r²SCAN+U predicts that MoRb2F7 [Pmn21, orthorhombic] has a valence band edge splitting ΔEv between spin channels of 2.29 eV and a fully spin-polarised energy range at the bottom of the conduction band of 0.63 eV.

r²SCAN+rVV10 gives C6H6Cl2CuN4 [P-1, triclinic] a valence band edge splitting ΔEv between spin channels of 0.10 eV and a fully spin-polarised energy range at the bottom of the conduction band of 1.81 eV.

r²SCAN+U gives PuLiK2Cl5 [Cmc21, orthorhombic] a valence band edge splitting ΔEv between spin channels of 4.68 eV and a fully spin-polarised energy range at the bottom of the conduction band of 0.71 eV.

r²SCAN+rVV10 predicts that NpAgBr6 [C2/m, monoclinic] has a valence band edge splitting ΔEv between spin channels of 0.01 eV and a fully spin-polarised energy range at the bottom of the conduction band of 1.69 eV.

r²SCAN gives SrIrF6·2H2O [P21/c, monoclinic] a valence band edge splitting ΔEv between spin channels of 0.26 eV and a fully spin-polarised energy range at the bottom of the conduction band of 2.54 eV.

r²SCAN+U gives UCaTlCl6 [P-31c, trigonal] a valence band edge splitting ΔEv between spin channels of 2.44 eV and a fully spin-polarised energy range at the bottom of the conduction band of 0.33 eV.

r²SCAN+rVV10 gives EuICl [Pnma, orthorhombic] a valence band edge splitting ΔEv between spin channels of 2.64 eV and a fully spin-polarised energy range at the bottom of the conduction band of 0.41 eV.

r²SCAN gives GaMo4Se8 [R3m] a valence band edge splitting ΔEv between spin channels of 0.08 eV and a fully spin-polarised energy range at the bottom of the conduction band of 0.75 eV.

r²SCAN+U gives IrCrGdO6 [P-31c, trigonal] a valence band edge splitting ΔEv between spin channels of 0.32 eV and a fully spin-polarised energy range at the bottom of the conduction band of 3.19 eV.